Simulation summary

r2SCAN predicts that Sr2Ag3 in Cmcm has an optical absorption per unit volume of a small spherical particle in water between 400 and 700 nm of 36 μm²/μm³ and an optical absorption per unit volume of a small spherical particle in water between 700 and 1350 nm of 7.3 μm²/μm³. r2SCAN predicts that ZrRuP in Pnma has an optical absorption per unit volume of a small spherical particle in water between 400 and 700 nm of 11 μm²/μm³ and an optical absorption per unit volume of a small spherical particle in water between 700 and 1350 nm of 3.2 μm²/μm³. r2SCAN predicts that YRhCu4 in Cmmm, #65 has an optical absorption per unit volume of a small spherical particle in water between 400 and 700 nm of 16 μm²/μm³ and an optical absorption per unit volume of a small spherical particle in water between 700 and 1350 nm of 3.6 μm²/μm³. r2SCAN predicts that Mg2Pd3P2 in C2/m, #12 has an optical absorption per unit volume of a small spherical particle in water between 400 and 700 nm of 19 μm²/μm³ and an optical absorption per unit volume of a small spherical particle in water between 700 and 1350 nm of 6.9 μm²/μm³. r2SCAN gives Pd7Bi3 in C2/m an optical absorption per unit volume of a small spherical particle in water between 400 and 700 nm of 15 μm²/μm³ and an optical absorption per unit volume of a small spherical particle in water between 700 and 1350 nm of 4.4 μm²/μm³. r2SCAN predicts that Cu2AgZn in Pmmn, #59 has an optical absorption per unit volume of a small spherical particle in water between 400 and 700 nm of 27 μm²/μm³ and an optical absorption per unit volume of a small spherical particle in water between 700 and 1350 nm of 1.5 μm²/μm³. r2SCAN predicts that BaRh2Zn3 in P6/mmm, #191 has an optical absorption per unit volume of a small spherical particle in water between 400 and 700 nm of 17 μm²/μm³ and an optical absorption per unit volume of a small spherical particle in water between 700 and 1350 nm of 6.8 μm²/μm³. r2SCAN predicts that Sr2Os3B5 in C2 has an optical absorption per unit volume of a small spherical particle in water between 400 and 700 nm of 11 μm²/μm³ and an optical absorption per unit volume of a small spherical particle in water between 700 and 1350 nm of 6.7 μm²/μm³.